DFT results

Ba2Pt4Ga3Sb [P-4m2]
functional: DFT-r2SCAN
reflectance (450 nm): 47 %
reflectance (550 nm): 62 %
reflectance (633 nm): 65 %
reflectance (650 nm): 65 %

CrNiRh2 [Pmmm]
functional: DFT-r2SCAN
reflectance (450 nm): 64 %
reflectance (550 nm): 68 %
reflectance (633 nm): 70 %
reflectance (650 nm): 71 %